AlVTa2N2 [P4/nmm] / PBEsol+DMFT / electronic heat capacity coefficient γ 7.212 mJ/(mol K²)
SnCoMnTi [F-43m] / PBEsol+DMFT / electronic heat capacity coefficient γ 1.500 mJ/(mol K²)
NiZn2In [P63/mmc], on the lattice of NiZn2Al / PBEsol+DMFT / electronic heat capacity coefficient γ 2.308 mJ/(mol K²)
CoGeOS [P4/nmm] / PBEsol+DMFT / electronic heat capacity coefficient γ 7.664 mJ/(mol K²)
Mo3AsP2 [P-62c] / PBEsol+DMFT / electronic heat capacity coefficient γ 7.290 mJ/(mol K²)
Ga2CuTi2Zr [I4/mmm] / PBEsol+DMFT / electronic heat capacity coefficient γ 14.412 mJ/(mol K²)
MnP-type MoAs [Pnma] / PBEsol+DMFT / electronic heat capacity coefficient γ 2.930 mJ/(mol K²)
TiPt [P4/mmm] / PBEsol+DMFT / electronic heat capacity coefficient γ 5.966 mJ/(mol K²)
TaTiS3Se [P3m1] / PBEsol+DMFT / electronic heat capacity coefficient γ 6.396 mJ/(mol K²)
FeLaSi2 (001) [Cmcm], 4.0 Å thick film / PBEsol+DMFT / electronic heat capacity coefficient γ 39.568 mJ/(mol K²)
V4W [I4/m], under biaxial strain of -1% in the (001) plane / PBEsol+DMFT / electronic heat capacity coefficient γ 20.645 mJ/(mol K²)
Ti2CoS4 [C2/m], at a pressure of 6 GPa / PBEsol+DMFT / electronic heat capacity coefficient γ 18.480 mJ/(mol K²)
ZrNbGe2As2 [P4mm] / PBEsol+DMFT / electronic heat capacity coefficient γ 3.786 mJ/(mol K²)
RuWO5 [Pmma], (110) surface, 4.0 Å film / PBEsol+DMFT / electronic heat capacity coefficient γ 5.649 mJ/(mol K²)
CaYTiPt2 [I-4m2] / PBEsol+DMFT / electronic heat capacity coefficient γ 13.625 mJ/(mol K²)
SnNiCuSe4 [Imma] / PBEsol+DMFT / electronic heat capacity coefficient γ 8.176 mJ/(mol K²)